Computed values

BaSrMgSb₂ (Cmc2₁, No. 36) by r2SCAN+rVV10 → Cv (T = 50 K) 60.0 J/(mol K), Cv (T = 100 K) 97.0 J/(mol K), Cv (T = 200 K) 116.0 J/(mol K), Cv (T = 298 K) 120.5 J/(mol K), Cv (T = 600 K) 123.5 J/(mol K), Cv (T = 1000 K) 124.5 J/(mol K)
ScNiIn (Pmma, No. 51) by r²SCAN → E above hull 0.0 meV per atom, atomization energy per atom 4.22 eV/atom, DOS(EF) 0.74 per eV per atom, band-structure Sommerfeld coefficient γ_band 5.22 mJ/(mol K²), mass density 6.80 g cm⁻³
BaSn(PO₄)₂ (P-3, No. 147) by r²SCAN → Cv (T = 50 K) 42 J/(mol K), Cv (T = 100 K) 92 J/(mol K), Cv (T = 200 K) 158 J/(mol K), Cv (T = 298 K) 199 J/(mol K), Cv (T = 600 K) 259 J/(mol K), Cv (T = 1000 K) 283 J/(mol K)
PtScTaO₆ (P4₂nm, No. 102) by r²SCAN → Cv (T = 50 K) 20.7 J/(mol K), Cv (T = 100 K) 62.1 J/(mol K), Cv (T = 200 K) 127.8 J/(mol K), Cv (T = 298 K) 165.6 J/(mol K), Cv (T = 600 K) 206.1 J/(mol K), Cv (T = 1000 K) 217.8 J/(mol K)
Zr4Fe4Si7 (I4/mmm) by r²SCAN → E above hull 0.0 meV per atom, DOS(EF) 0.38 per eV per atom, band-structure Sommerfeld coefficient γ_band 13.3 mJ/(mol K²), mass density 6.06 g cm⁻³
Gd(NO₃)(OH)₂ (P2₁, No. 4) by r2SCAN+rVV10 → Cv (T = 50 K) 23.4 J/(mol K), Cv (T = 100 K) 59.4 J/(mol K), Cv (T = 200 K) 105.3 J/(mol K), Cv (T = 298 K) 135.0 J/(mol K), Cv (T = 600 K) 177.3 J/(mol K), Cv (T = 1000 K) 197.1 J/(mol K)
Ti₃Ta₂Mn₃ (Immm, No. 71) by r²SCAN → E above hull 64 meV per atom, atomization energy per atom 4.99 eV/atom, DOS(EF) 1.05 per eV per atom, band-structure Sommerfeld coefficient γ_band 19.76 mJ/(mol K²), mass density 8.99 g cm⁻³, DFT+SOC formation energy -0.038 eV/atom
CaMo₁₃P₉ (P-6m2, No. 187) by r²SCAN → E above hull 20 meV per atom, atomization energy per atom 5.19 eV/atom, DOS(EF) 0.53 per eV per atom, band-structure Sommerfeld coefficient γ_band 28.5 mJ/(mol K²), mass density 7.72 g cm⁻³